## La8P3NS3 in R-3m, no. 166, +2% (10-10) biaxial strain
PBEsol results
theoretical energy gap: 0.00 eV

## ordered Hg0.5Cd0.5Se0.5S0.5 in R3m, no. 160
HSE06 + spin-orbit coupling results
intrinsic Saa(300 K): -553 μV K⁻¹
intrinsic Saa(600 K): -325 μV K⁻¹
intrinsic Saa(900 K): -223 μV K⁻¹
thermoelectric power of the undoped crystal parallel to the c axis at 300 K: -978 μV K⁻¹
thermoelectric power of the undoped crystal parallel to the c axis at 600 K: -515 μV K⁻¹
thermoelectric power of the undoped crystal parallel to the c axis at 900 K: -359 μV K⁻¹

## Mg2CrTaN4 in P2/m, no. 10
r2SCAN results
electron effective mass for density of states calculations: 1.3 m₀
effective density of states in the conduction band at 300 K: 3.9e+19 cm⁻³
CB1–CB2 separation within the CBM spin channel: 0.49 eV
hole effective mass: 1.4 m₀
hole density-of-states effective mass: 1.6 m₀
valence-band effective DOS at 300 K: 5.1e+19 cm⁻³

## Ca4Ag3Ga in P4/mmm, no. 123
r2SCAN results
elastic modulus c11: 60.8 GPa
elastic modulus c12: 31.0 GPa
elastic modulus c13: 31.4 GPa
elastic modulus c33: 59.4 GPa
elastic modulus c44: 24.3 GPa
elastic modulus c66: 26.8 GPa

## Ag3GeF9 in C2/c, no. 15
r2SCAN results
B0: 36 GPa

## RbOH in Cmc21, (110) surface, ending in H over O
r2SCAN results
γ_surf: 0.27 J m-2

## Cu3Ge in I4/mmm, no. 139
r2SCAN results
cell parameter a: 3.683 angstrom
cell length c: 7.295 angstrom
D_calc: 8.838 g/cm³
avg. NN distance rNN: 2.592 angstrom

## Ca2YbAsCl3 in P4/mmm
r2SCAN+rVV10 results
band center ε_4p − E_VBM of occupied As states: -2.82 eV
3p-projected electron count per Cl site in the occupied bands: 5.6
band center ε_3p − E_VBM of occupied Cl states: -6.19 eV

## MgZn3W4O16 in P2
r2SCAN results
static relative permittivity: 16.7

## Sr3SnSe4 in Pmm2, no. 25
r2SCAN+rVV10 and r2SCAN results
electron Fröhlich coupling constant: 1.74
electron polaron binding energy Ep: 34 meV
polaron mass for electrons: 0.46 m₀
Fröhlich electron-phonon coupling parameter for holes: 1.67
binding energy of the hole polaron: 33 meV
polaron mass for holes: 0.45 m₀

## LuFeGe2 in Cmcm, -4.5% biaxial strain in the (001) plane
r2SCAN results
theoretical energy gap: 0.00 eV

## CaCo2Ga5 in Immm, no. 71
r2SCAN results
resistivity–mean free path product along the worst axis: 15.1 ×10⁻¹⁶ Ω m²